Simulation summary

Cl2 Fe2 O1 Te1 (space group Pmmn, #59), at 1 GPa | v2-sregTM | density of states within about 0.4 eV of the Fermi level: 0.521 states/eV per atom | spin polarisation near the Fermi level: -17.65 % | largest spin moment on one atom: 3.454 μB
Er(NO3)3 (space group P21/c) | r2SCAN+rVV10 | electron mass (along b): 2.6 m_e | electron mass (along c): 3.3 m_e | electron mass (normal to the bc plane): 24 m_e